Simulation summary

1. RbSb in P212121: GGA-PBE magnetic moment per atom 0.0 Bohr magnetons per atom
2. Sn2Pd6As in P-62m: r²SCAN volume per atom 17 Å³ per atom